First-principles data

Tl4GeBi2S [I-42m] by HISS -> D(E) averaged from about 0.2 eV below to about 0.2 eV above EF 0.068 states/eV per atom
Y2TiNiSi2 [P-4m2] by WC -> D(E) averaged from about 0.2 eV below to about 0.2 eV above EF 1.104 states/eV per atom, near-EF spin polarization -7.34 %, maximum local spin moment 0.082 μ_B
MgScIr4 [F-43m], same cell size and shape as MgYIr4 by HSE06 -> D(E) averaged from about 0.2 eV below to about 0.2 eV above EF 0.690 states/eV per atom
Rb2NbI6 [Fm-3m] by AM05 -> D(E) averaged from about 0.2 eV below to about 0.2 eV above EF 0.998 states/eV per atom, Voigt–Reuss–Hill shear modulus 4.88 GPa, Young's modulus (Voigt–Reuss–Hill average) 12.60 GPa, elastic tensor component C11 14.12 GPa, elastic tensor component C12 7.95 GPa, elastic tensor component C44 6.65 GPa